Computed values

| Compound | Space group | Method | Result |
|---|---|---|---|
| PtSn2O6 | P42/mnm | the study of doping limits (r2SCAN+rVV10, against HSE06's band edges) | p-type doping limit above the valence-band top -0.30 eV; n-type doping limit below the conduction-band bottom -0.40 eV |
| Cu1 In3 Se5 | Fdd2 | the study of doping limits (r2SCAN, against HSE06's band edges) | p-type doping limit above the valence-band top 0.05 eV; n-type doping limit below the conduction-band bottom -0.19 eV |
| Lu6PtI10 | P-1 | the study of doping limits (r2SCAN+rVV10, against HSE06's band edges) | p-type doping limit above the valence-band top -0.40 eV |
| O6 P2 Sr1 | P21/c | the study of doping limits (r2SCAN, against HSE06's band edges) | p-type doping limit above the valence-band top 1.00 eV |